Simulation summary

triclinic Ca(VO)2(PO4)2·4H2O (P1) | r2SCAN+U | density of states effective mass for electrons 11 m_e | effective DOS N_c (T = 300 K) 9.8e+20 cm^-3 | energy difference from the first conduction band to the next with the same spin 0.00 eV | energy of the opposite-spin conduction band minimum above the CBM 0.75 eV | m_h* 6.1 m_e | m*_DOS,h 4.9 m_e
AuGaCl5 (C2/c) | r2SCAN+rVV10 | reflectance at 450 nm 8 % | reflectance at 550 nm 9 % | reflectance at 633 nm 17 % | reflectance at 650 nm 19 %
monoclinic InBeRbBr4 (P2_1/m) | r2SCAN+rVV10 | E above hull 6 meV atom⁻¹ | cohesive energy 3.20 eV/atom | crystallographic density D_x 4.05 g/cm³
tetragonal Sn3InMg4Ba2 (P-4m2) | r²SCAN | ε_1 at 633 nm 10 | imaginary permittivity ε″ at 633 nm 14
orthorhombic Cu2Si2S3O3 (Pmm2) | r2SCAN+D3(BJ) | atomic volume 15.8 A^3/atom
monoclinic ZnCaAs (C2/m) | r2SCAN + SOC (remark: The undoped crystal's own electrons and holes change the coefficient by 10 μV/K or more up to 10¹⁸ per cm³ at 600 K and up to 10¹⁹ at 900 K, and the second set's often at heavier doping and lower temperature too. Those values hang on the gap, and on giving electrons and holes the same relaxation time. r2SCAN usually makes a gap too narrow. HSE06 gives these bands a gap of 0.77 eV) | intrinsic Seebeck coefficient at 300 K -211 μV/K | intrinsic Seebeck coefficient at 600 K -63 μV/K | intrinsic Seebeck coefficient at 900 K -11 μV/K
GdCuAs2 (P4/nmm) | GGA-PBEsol | plasma energy ħω_p per spin 3.4 eV | single-spin density of states at the Fermi energy 0.12 per eV per atom | spin-resolved e–ph coupling parameter, either spin 0.34 | transport EPC parameter in each spin channel 0.65
Na2CeHfSe4 (P2/m) | r2SCAN+rVV10 | average Bader charge of Na 0.86 e | average Bader charge of Ce 1.69 e | average Bader charge of Hf 1.95 e | average Bader charge of Se -1.34 e
tetragonal tritin tetraoxide (Sn3O4) (P4_2/mbc), V_{O} defect, at (0.33, 0.83, 0.25), Wyckoff 8g, synthesis conditions most conducive to this defect | r2SCAN with HSE06 band edges (remark: further charges may be stable) | formation energy with the Fermi level at midgap 1.36 eV
Mg2Ru5AlP2 (P4/mbm) | r²SCAN | (ρλ)_max (worst transport axis) 23.8 ×10⁻¹⁶ Ω m²
orthorhombic In3Sr7N2 (Cmmm), (0 4 1) face | GGA-PBEsol | electron work function 2.51 eV
trigonal TiMg2 (P-3m1) | r²SCAN | orbital-resolved DOS at E_F for Ti 3d (eV⁻¹ per Ti atom) 0.89
orthorhombic Pd2PtSc5 (Fmmm), neutral Sc_{Pt} defect, 32-atom host supercell | HSE12s | density of states within about 0.4 eV of the Fermi energy 0.817 states/eV per atom
monoclinic Ir2Ag3LiO6 (C2/m) | r²SCAN | silver 4d occupation number per atom 9.7 | band center ε_4d − E_F of occupied Ag states -4.04 eV | iridium 5d occupation number per atom 6.7 | band center ε_5d − E_F of occupied Ir states -3.49 eV | oxygen 2p occupation number per atom 4.9 | band center ε_2p − E_F of occupied O states -4.96 eV
orthorhombic Ti2PbO6 (Pbcn) | r2SCAN+rVV10 | crystallographic density D_x 6.60 g/cm³ | E_compound − E_competing phases 5 meV atom⁻¹ | cohesive energy 5.93 eV/atom
SrPdCuSb2 (I-4m2) | r²SCAN | magnitude of e²qQ/h at the Cu site 2.79 MHz | highest ν_NQR(Cu) 1.40 MHz | V_zz at the Sb nucleus 22.5 ×10²¹ V/m² | antimony electric field gradient (EFG) asymmetry parameter 0.01 | magnitude of e²qQ/h at the Sb site 295 MHz | highest ν_NQR(Sb) 88.5 MHz
monoclinic CCl3F3Si (C2/m), under 1 GPa pressure | SevenNet-l3i5+D3(BJ) (machine-learned potential) | lowest zone-center optical phonon frequency (negative if imaginary) 31.03 cm^-1
orthorhombic triiron tetraoxide (Fe3O4) (Imma) | HSE | calculated direct gap E_g^dir 0.98 eV
orthorhombic GaMg2SbN4 (Pmn2_1) | r²SCAN | atomic volume 12.8 A^3/atom
BaMg4La (F-43m) | HSE | B_0 29 GPa
GaAs (110) (F-43m) with a KBr (110) (Fm-3m) overlayer | r2SCAN+rVV10 with HSE06 band edges | valence-band edge of KBr above that of GaAs -2.47 eV | conduction-band edge of KBr above that of GaAs 1.74 eV
AgHg2AlTe4 (I-42m), Ag vacancy, in the growth that favours it most | r2SCAN+rVV10 with HSE06 band edges | defect formation energy at the valence band maximum (q = 0) 0.62 eV | defect formation energy at the valence band maximum (q = -1) 0.65 eV
NdHg (110) (Pm-3m)/ZnO (11-20) (P6_3mc) | r2SCAN+rVV10 (remark: this method failed a lab check: work of separation) | ideal work of separation (W_sep) 1.93 J m⁻²
Cu3Au-type SnNi3 | SCAN+rVV10 | density of states within about 0.2 eV of the Fermi energy 0.654 states/eV per atom | average Fermi velocity 1.515 10⁵ m/s